When La$_{3}$Cu$_{4}$Si$_{4}$ (Immm) is calculated with r²SCAN, the energy liberated by reaction with solid Al is 0.64 eV per Al atom and the relative mass increase Δm/m$_{0}$ for the first Al uptake step is 4.3 %.